DFT results

ZrZnSb2 (P4/mmm) by r²SCAN → mean Bader basin volume (Zr) 16.0 Å³, mean Bader basin volume (Zn) 16.9 Å³, mean Bader basin volume (Sb) 27.3 Å³
rubidium strontium phosphate (RbSrPO4) (Pnma) by r²SCAN → mean Bader basin volume (Rb) 21.5 Å³, mean Bader basin volume (Sr) 17.1 Å³, mean Bader basin volume (P) 2.8 Å³, mean Bader basin volume (O) 15.4 Å³
CaPtP (Pmc21) by r²SCAN → mean Bader basin volume (Ca) 13.2 Å³, mean Bader basin volume (Pt) 24.9 Å³, mean Bader basin volume (P) 21.1 Å³
Ca2PtGe (P21/m) by r²SCAN → mean Bader basin volume (Ca) 15.3 Å³, mean Bader basin volume (Pt) 36.2 Å³, mean Bader basin volume (Ge) 32.4 Å³
LaY3Ag4 (P4/mmm) by r²SCAN → mean Bader basin volume (La) 24.0 Å³, mean Bader basin volume (Y) 17.6 Å³, mean Bader basin volume (Ag) 30.5 Å³
LaPdBr (P-3m1) by r2SCAN+rVV10 → mean Bader basin volume (La) 22.4 Å³, mean Bader basin volume (Pd) 24.5 Å³, mean Bader basin volume (Br) 40.4 Å³
Y3CoC4 (P-1) by r²SCAN → mean Bader basin volume (Y) 14.9 Å³, mean Bader basin volume (Co) 15.8 Å³, mean Bader basin volume (C) 13.8 Å³
CaLaSb4 (Cmmm) by r2SCAN+rVV10 → mean Bader basin volume (Ca) 15.3 Å³, mean Bader basin volume (La) 25.0 Å³, mean Bader basin volume (Sb) 39.0 Å³
K2C2O4·H2O (C2/c) by r²SCAN → mean Bader basin volume (K) 19.1 Å³, mean Bader basin volume (H) 1.8 Å³, mean Bader basin volume (C) 4.9 Å³, mean Bader basin volume (O) 17.5 Å³
ThCr2Si2-type SmCo2P2 by r²SCAN → mean Bader basin volume (Sm) 16.4 Å³, mean Bader basin volume (Co) 11.2 Å³, mean Bader basin volume (P) 16.2 Å³
V8Pt (I4/mmm) by r²SCAN → mean Bader basin volume (V) 12.4 Å³, mean Bader basin volume (Pt) 21.1 Å³
Sr6MgRu2O12 (C2/m) by r²SCAN → mean Bader basin volume (Sr) 16.5 Å³, mean Bader basin volume (Mg) 4.3 Å³, mean Bader basin volume (Ru) 9.4 Å³, mean Bader basin volume (O) 13.9 Å³
Zr3MnGa3Ge2 (P-62m) by r²SCAN → mean Bader basin volume (Zr) 15.4 Å³, mean Bader basin volume (Mn) 14.3 Å³, mean Bader basin volume (Ga) 16.3 Å³, mean Bader basin volume (Ge) 22.5 Å³
Ni3O2(BO3) (Pbam) by r2SCAN+U → mean Bader basin volume (Ni) 8.2 Å³, mean Bader basin volume (B) 1.5 Å³, mean Bader basin volume (O) 11.2 Å³
Ni2RhPd (I4/mmm) by r²SCAN → mean Bader basin volume (Ni) 10.6 Å³, mean Bader basin volume (Rh) 14.8 Å³, mean Bader basin volume (Pd) 14.6 Å³
Tl2FeF6 (P-1) by r2SCAN+U → mean Bader basin volume (Tl) 22.9 Å³, mean Bader basin volume (Fe) 7.3 Å³, mean Bader basin volume (F) 14.6 Å³
Ba2Rh3PtSn4 (P-4m2) by r²SCAN → mean Bader basin volume (Ba) 25.2 Å³, mean Bader basin volume (Rh) 23.8 Å³, mean Bader basin volume (Pt) 25.3 Å³, mean Bader basin volume (Sn) 22.3 Å³
Sc3Zn8 (Immm) by r²SCAN → mean Bader basin volume (Sc) 11.9 Å³, mean Bader basin volume (Zn) 18.3 Å³
SrCr2F6 (C2/m) by r2SCAN+U → mean Bader basin volume (Sr) 17.8 Å³, mean Bader basin volume (Cr) 10.9 Å³, mean Bader basin volume (F) 16.4 Å³
Ni2RhSn4 (R-3m) by r²SCAN → mean Bader basin volume (Ni) 14.6 Å³, mean Bader basin volume (Rh) 19.8 Å³, mean Bader basin volume (Sn) 20.7 Å³
Nb6VMo (I4/mmm) by r²SCAN → mean Bader basin volume (Nb) 17.4 Å³, mean Bader basin volume (V) 13.3 Å³, mean Bader basin volume (Mo) 19.8 Å³
TaCoAl2 (P4/mmm) by r²SCAN → mean Bader basin volume (Ta) 19.6 Å³, mean Bader basin volume (Co) 19.6 Å³, mean Bader basin volume (Al) 8.2 Å³
Y8PtSb3Te4 (R-3m) by r2SCAN+rVV10 → mean Bader basin volume (Y) 16.8 Å³, mean Bader basin volume (Pt) 38.3 Å³, mean Bader basin volume (Sb) 41.3 Å³, mean Bader basin volume (Te) 41.9 Å³
CuTa4S8 (P-1) by r2SCAN+rVV10 → mean Bader basin volume (Cu) 13.4 Å³, mean Bader basin volume (Ta) 12.8 Å³, mean Bader basin volume (S) 22.0 Å³
Rb4U3O8(AsO4)2 (P21/m) by r²SCAN → mean Bader basin volume (Rb) 26.7 Å³, mean Bader basin volume (U) 14.3 Å³, mean Bader basin volume (As) 8.0 Å³, mean Bader basin volume (O) 16.3 Å³
CaMnNiGe2 (I-4m2) by r²SCAN → mean Bader basin volume (Ca) 13.3 Å³, mean Bader basin volume (Mn) 13.5 Å³, mean Bader basin volume (Ni) 15.6 Å³, mean Bader basin volume (Ge) 21.9 Å³
C5H13ClN2O (P21) by r2SCAN+rVV10 → mean Bader basin volume (C) 7.5 Å³, mean Bader basin volume (H) 5.0 Å³, mean Bader basin volume (O) 17.5 Å³, mean Bader basin volume (N) 14.7 Å³, mean Bader basin volume (Cl) 33.4 Å³
La2Fe9Al (Cmmm) by r²SCAN → mean Bader basin volume (La) 20.6 Å³, mean Bader basin volume (Fe) 15.3 Å³, mean Bader basin volume (Al) 12.7 Å³
LaInBi3 (P21/m) by r2SCAN+rVV10 → mean Bader basin volume (La) 25.1 Å³, mean Bader basin volume (In) 28.4 Å³, mean Bader basin volume (Bi) 35.9 Å³
Lu2Mn12P7 (P-6) by r²SCAN → mean Bader basin volume (Lu) 13.6 Å³, mean Bader basin volume (Mn) 11.3 Å³, mean Bader basin volume (P) 18.0 Å³
RbLiCd2Cl6 (C2/c) by r2SCAN+rVV10 → mean Bader basin volume (Rb) 26.4 Å³, mean Bader basin volume (Li) 3.6 Å³, mean Bader basin volume (Cd) 20.1 Å³, mean Bader basin volume (Cl) 35.0 Å³
InHCl (I4/mmm) by r2SCAN+rVV10 → mean Bader basin volume (In) 34.2 Å³, mean Bader basin volume (H) 9.8 Å³, mean Bader basin volume (Cl) 28.5 Å³